Calculated properties

formula  symmetry  functional  remark  result
Ti5Rh4Al  P4/mmm  r²SCAN+rVV10  -  unit cell volume 148.6 Å³; number of atoms in the cell 10; volume per atom 14.86 Å³
Cl1 Co1 Cs2 F5  I4mm, no. 107  DFT (PBEsol)  doubtful  unit cell volume (18 atoms) 373.1 Å³
intermetallic MgNi  Pm-3m, no. 221  r2SCAN meta-GGA  -  unit cell volume (Z = 1) 27.42 Å³
Nb2SC MAX phase  P63/mmc, no. 194  DFT (PBE)  -  unit cell volume 111.1 Å³; number of atoms in the cell 8